{"compound": "tetragonal Ru3Ni3GeSi5", "space_group": "P4mm", "method": "DFT-PBEsol", "lowest zone-centre optic mode frequency (negative when imaginary) [1/cm]": 62.83}
{"compound": "rhombohedral Sr2BiSbO6", "space_group": "R-3", "system": "at a pressure of 4 GPa", "method": "DD-RSH-CAM", "calculated E_gap [eV]": 4.2}
{"compound": "monoclinic C14H12Br2HgN2O4", "space_group": "C2/c", "method": "r²SCAN+rVV10", "EFG Vzz (N) [×10²¹ V/m²]": -6.77, "EFG asymmetry parameter η at the N site": 0.21, "abs(CQ) for N [MHz]": 3.35, "highest pure quadrupole resonance frequency of nitrogen [MHz]": 2.69, "EFG Vzz (Br) [×10²¹ V/m²]": 41.0, "EFG asymmetry parameter η at the Br site": 0.05}
{"compound": "Bi2Mo2O9", "space_group": "P21/c", "method": "vdW-DF2", "ΔEf [eV/atom]": -2.0}
{"compound": "tetragonal ordered CuGa0.5Al0.5Te2", "space_group": "I-4", "system": "Te vacancy, in the growth limit that most favours this defect", "method": "r²SCAN+rVV10 with HSE06 band edges", "remark": "further charges may be stable", "formation energy (charge -4, Fermi level at VBM) [eV]": 8.11}
{"compound": "Zr5TiAu2", "space_group": "P-4m2", "method": "DFT (r2SCAN)", "D(EF) [per eV per atom]": 0.86}
{"compound": "monoclinic U2TiC2", "space_group": "C2/m", "method": "DFT (r2SCAN)", "density ρ [g/cm3]": 13.17, "formation energy ΔEcp relative to the most competing phases [meV atom⁻¹]": 159, "cohesive energy (E_coh) [eV/atom]": 6.55, "Fermi-level density of states [per eV per atom]": 0.82}
{"compound": "BeHBr", "space_group": "Cmc21", "method": "r²SCAN+rVV10", "volume [A^3/atom]": 16}
{"compound": "tetragonal NiPd3S4", "space_group": "P42/m", "system": "H interstitial defect", "method": "a hydrogen-like model (on r²SCAN's band mass)", "remark": "a hydrogen-like estimate", "defect donor level below the conduction band edge [eV]": 0.02, "deepest defect level measured from the nearest band edge [eV]": 0.02}
{"compound": "rhombohedral MoAl5", "space_group": "R32", "method": "hybrid DFT (HSE06)", "remark": "without LO-TO splitting", "ω_max(Γ) [1/cm]": 411}
{"compound": "cubic Cu2O", "space_group": "Fd-3m", "system": "holes", "method": "r²SCAN with spin–orbit coupling", "remark": "The undoped crystal's own electrons and holes change the coefficient by 10 μV/K or more up to 10¹⁸ per cm³ at 900 K, and the second set's often at heavier doping and lower temperature too. Those values hang on the gap, and on giving electrons and holes the same relaxation time. r2SCAN usually makes a gap too narrow. HSE06 gives these bands a gap of 2.55 eV", "Seebeck coefficient S at T = 900 K and doping concentration 1e+18 cm⁻³ [μV K⁻¹]": 735, "Seebeck coefficient S at T = 900 K and doping concentration 1e+19 cm⁻³ [μV K⁻¹]": 576, "Seebeck coefficient S at T = 900 K and doping concentration 1e+20 cm⁻³ [μV K⁻¹]": 381, "Seebeck coefficient S at T = 900 K and doping concentration 1e+21 cm⁻³ [μV K⁻¹]": 203}
{"compound": "MgZnSe2", "space_group": "Pmn21", "system": "Zn vacancy", "method": "r²SCAN+rVV10 with HSE06 band edges", "photoluminescence linewidth at 300 K for recombination of a conduction-band electron with the defect in charge state -1 [eV]": 0.39}
{"compound": "rhombohedral Ag5Zn", "space_group": "R32", "method": "DFT (r2SCAN)", "interband part of Im ε(ω) at a photon energy of 3 eV": 1.9, "interband part of Im ε(ω) at a photon energy of 5 eV": 3.7}
{"compound": "monoclinic PtVMoSe6", "space_group": "Cm", "method": "r²SCAN+rVV10", "volume [A^3/atom]": 20}
{"compound": "orthorhombic CaY2Te4", "space_group": "Imma", "method": "r²SCAN+rVV10", "high-frequency edge of the phonon DOS [1/cm]": 221, "maximum ωLO(Γ) [1/cm]": 221, "arithmetic mean of the phonon frequencies [1/cm]": 116, "ΘD from the first moment of the phonon DOS [K]": 223, "width of the widest forbidden frequency range between phonon bands [1/cm]": 0, "energy of zero-point lattice vibrations [meV atom⁻¹]": 21.7}
{"compound": "tetragonal K2CaTa2O7", "space_group": "I4/mmm", "method": "DFT (r2SCAN)", "energy above the hull (EAH) [meV atom⁻¹]": 9, "cohesive energy (E_coh) [eV/atom]": 6.27, "density ρ [g/cm3]": 5.80, "E_form (SOC) [eV/atom]": -2.969}
{"compound": "hexagonal La3NiInS7", "space_group": "P63", "method": "r²SCAN and HSE06", "square of the largest thickness-shear coupling factor k [%]": 5.7, "largest effective transverse piezoelectric coefficient of a clamped film [C m⁻²]": 0.59, "max. energy harvesting FoM [GPa]": 2.1}
{"compound": "orthorhombic KCu2TaSe4", "space_group": "Ama2", "method": "r²SCAN and r²SCAN+rVV10", "electronic contribution to the dielectric constant": 5.57, "ε_ion": 4.45, "refractive index": 2.36, "n_max − n_min": 0.196, "reflectance R (hν < Eg)": 0.164, "electronic contribution to the polarizability [Å³ per formula unit]": 29.2}
{"compound": "monoclinic CsSbTe4", "space_group": "P21/m", "method": "r²SCAN+rVV10", "calculated E_gap [eV]": 0.0}
{"compound": "hexagonal Hf6NbBi2", "space_group": "P-62m", "method": "DFT (r2SCAN)", "occupation n_5d per Hf atom": 3.0, "occupied Hf 5d band center relative to the Fermi level [eV]": -1.90, "occupation n_4d per Nb atom": 4.5, "occupied Nb 4d band center relative to the Fermi level [eV]": -2.04, "occupation n_6s per Bi atom": 1.5, "occupied Bi 6s band center relative to the Fermi level [eV]": -12.03}
{"compound": "Ba4Ir6O19", "space_group": "I23", "system": "neutral O vacancy, O-rich", "method": "DFT (r2SCAN)", "defect formation enthalpy ΔHf [eV]": 1.1}
{"compound": "orthorhombic Y12Ni5In", "space_group": "Immm", "method": "DFT (r2SCAN)", "remark": "metallic, and in good metals electrons carry most of the heat", "B/G": 2.19, "compressional wave velocity [km s⁻¹]": 4.14, "shear-wave speed cs [km s⁻¹]": 2.21, "mean sound velocity vm [km s⁻¹]": 2.46, "Debye temperature θD [K]": 251, "minimum lattice thermal conductivity [W m⁻¹ K⁻¹]": 0.56}
{"compound": "trigonal RbLiNpBr6", "space_group": "P-31c", "method": "r²SCAN+rVV10 shifted to the HSE06 gap", "absorption threshold for vertical transitions at α = 1 μm⁻¹ [eV]": 3.28, "calculated excess of the optical onset over the energy gap [eV]": 0.03, "absorption threshold for vertical transitions at α = 10 μm⁻¹ [eV]": 3.88, "direct absorption coefficient at 589 nm [per μm]": 0.00, "ideal solar cell efficiency for a 0.5 μm thick absorber with direct absorption only [%]": 0.9}
{"compound": "monoclinic Mg3SnSTeSe2", "space_group": "Cm", "method": "PET-MAD-S 1.6 (machine-learned potential)", "bulk modulus B [GPa]": 50}